DFT results

trigonal Au2KCsTe2 in P-3m1, no. 164 was studied in r2SCAN+rVV10, where its density of electronic states at ε_F equals 0.019 per eV per atom.

Within DFT (r2SCAN), orthorhombic CoFe5Zr6 in Immm, no. 71 is found to have a density of electronic states at ε_F of 0.45 per eV per atom.

Within DFT (r2SCAN), monoclinic MoV2 in C2/m, no. 12 is found to have a density of electronic states at ε_F of 1.04 per eV per atom.

Within DFT (r2SCAN), orthorhombic Sc4CSe2 in Cmmm, no. 65 is found to have a density of electronic states at ε_F of 0.67 per eV per atom.

orthorhombic Eu2SmLiO4 in Pnma, no. 62 was studied in DFT (r2SCAN), where its density of electronic states at ε_F equals 0.15 per eV per atom.

Sr2PtAuGa4 in Amm2 was studied in DFT (r2SCAN), where its density of electronic states at ε_F equals 0.39 per eV per atom.

Within DFT (r2SCAN), Ir3Pt in P4/mmm is found to have a density of electronic states at ε_F of 1.00 per eV per atom.

Within DFT (r2SCAN), monoclinic Sn5Mn2Yb4 in C2/m, no. 12 is found to have a density of electronic states at ε_F of 0.72 per eV per atom.

Within DFT (r2SCAN), CaMnIn5 in P4/mmm is found to have a density of electronic states at ε_F of 0.41 per eV per atom.

Within DFT (r2SCAN), Ca2PtB10 in Pbam is found to have a density of electronic states at ε_F of 0.043 per eV per atom.

Ti4AuC3 in P63/mmc was studied in DFT (r2SCAN), where its density of electronic states at ε_F equals 0.42 per eV per atom.

Within r2SCAN+rVV10, orthorhombic AsSe in Pmma, no. 51 is found to have a density of electronic states at ε_F of 0.10 per eV per atom.

Within DFT (r2SCAN), tetragonal Sn4AlAg3Ba2 in P-4m2, no. 115 is found to have a density of electronic states at ε_F of 0.41 per eV per atom.

orthorhombic SnTi3C in Cmcm, no. 63 was studied in DFT (r2SCAN), where its density of electronic states at ε_F equals 0.54 per eV per atom.

Within r2SCAN+rVV10, tetragonal SnAu4Ba2Sb3 in P-4m2, no. 115 is found to have a density of electronic states at ε_F of 0.28 per eV per atom.

Within DFT (r2SCAN), orthorhombic Ni2BaGe2 in Cmcm, no. 63 is found to have a density of electronic states at ε_F of 0.32 per eV per atom.